Simulation summary

When CaTi2O4-type MgCr2O4 is calculated with harmonic phonons (r²SCAN+U, with PBEsol+U's Born charges), the mean phonon wavenumber at the r²SCAN+U level is 403 cm-1, the highest r2SCAN+U phonon frequency is 719 cm-1, the E_ZPE (r²SCAN+U) is 74.9 meV/atom and the vibrational heat capacity C_v at 298 K from r2SCAN+U harmonic phonons is 126.7 J/(mol K). In experiments on MgCr2O4 (spinel, Fd-3m), the heat capacity is 127 J/(mol K) (298 K). We ran harmonic phonons (r²SCAN+U, with PBEsol+U's Born charges) on Li2CuCoO4 in R-3m and found that its mean phonon wavenumber at the r²SCAN+U level is 398 cm-1, its highest r2SCAN+U phonon frequency is 671 cm-1, its E_ZPE (r²SCAN+U) is 74.1 meV/atom and its vibrational heat capacity C_v at 298 K from r2SCAN+U harmonic phonons is 146.4 J/(mol K). When GaCrF6 in R-3 is calculated with harmonic phonons (r²SCAN+U, with PBE+U's Born charges), the mean phonon wavenumber at the r²SCAN+U level is 326 cm-1, the highest r2SCAN+U phonon frequency is 692 cm-1, the E_ZPE (r²SCAN+U) is 60.7 meV/atom and the vibrational heat capacity C_v at 298 K from r2SCAN+U harmonic phonons is 159.2 J/(mol K). When HgMnF6 in R-3 is calculated with harmonic phonons (r²SCAN+U, with PBE+U's Born charges), the mean phonon wavenumber at the r²SCAN+U level is 286 cm-1, the highest r2SCAN+U phonon frequency is 699 cm-1, the E_ZPE (r²SCAN+U) is 53.2 meV/atom and the vibrational heat capacity C_v at 298 K from r2SCAN+U harmonic phonons is 164.8 J/(mol K). When CrF3 in R-3c is calculated with harmonic phonons (r²SCAN+U, with PBE+U's Born charges), the mean phonon wavenumber at the r²SCAN+U level is 337 cm-1, the highest r2SCAN+U phonon frequency is 711 cm-1, the E_ZPE (r²SCAN+U) is 62.7 meV/atom and the vibrational heat capacity C_v at 298 K from r2SCAN+U harmonic phonons is 78.8 J/(mol K). When it is measured, the heat capacity is 18.82 cal/(mol K) (298 K).